- GaIn₃ in Fm-3m, cubic: PBEsol unit cell volume 382.0 Å³, number of formula units Z 4
- ordered Ge₀.₅Si₀.₅O₂ in P2₁/c, monoclinic: PBEsol unit cell volume (12 atoms) 103.4 Å³
- hcp Ir: PBE unit cell volume 29.17 Å³, number of atoms in the cell 2
- InAuCa₂ in Fm-3m, cubic: r²SCAN unit cell volume 411.8 Å³, number of formula units Z 4, volume per atom 25.74 Å³